{"compound": "Ag3InGa2Se6", "space_group": "I-4", "method": "r2SCAN + SOC", "valence-band split-off energy [eV]": 0.22, "energy separation of the spin-split valence bands [meV]": 19, "valence-band spin-splitting constant [eV Å]": 0.34, "conduction-electron spin splitting [meV]": 0.00, "spin-splitting strength α in the conduction band [eV Å]": 0.09}
{"compound": "TiMnRuSb", "space_group": "F4̄3m, cubic", "method": "r2SCAN + SOC", "valence-band split-off energy [eV]": 0.033, "energy separation of the spin-split valence bands [meV]": 0.00, "conduction-electron spin splitting [meV]": 0.00}
{"compound": "Sc₂Se₃", "space_group": "Fddd, orthorhombic", "method": "r2SCAN + SOC", "valence-band split-off energy [eV]": 0.44, "energy separation of the spin-split valence bands [meV]": 0.00, "valence-band spin-splitting constant [eV Å]": 0.00, "conduction-electron spin splitting [meV]": 0.00, "spin-splitting strength α in the conduction band [eV Å]": 0.00}
{"compound": "Rb₂KIrH₆", "space_group": "Fm3̄m, cubic", "method": "r2SCAN + SOC", "valence-band split-off energy [eV]": 0.61, "energy separation of the spin-split valence bands [meV]": 0.00, "valence-band spin-splitting constant [eV Å]": 0.00, "conduction-electron spin splitting [meV]": 0.00, "spin-splitting strength α in the conduction band [eV Å]": 0.00}
{"compound": "Na6Cl5F", "space_group": "C2/m", "method": "r2SCAN + SOC", "valence-band split-off energy [eV]": 0.10, "energy separation of the spin-split valence bands [meV]": 0.00, "valence-band spin-splitting constant [eV Å]": 0.00, "conduction-electron spin splitting [meV]": 0.00, "spin-splitting strength α in the conduction band [eV Å]": 0.00}
{"compound": "cubic Rb₂GeF₆", "method": "r2SCAN + SOC", "valence-band split-off energy [eV]": 0.033, "energy separation of the spin-split valence bands [meV]": 0.00, "valence-band spin-splitting constant [eV Å]": 0.00, "conduction-electron spin splitting [meV]": 0.00, "spin-splitting strength α in the conduction band [eV Å]": 0.00}